First-principles data

[r2SCAN] MnFe3B (Cmcm): unit-cell volume (20 atoms) = 212.0 Å³, volume per atom = 10.60 Å³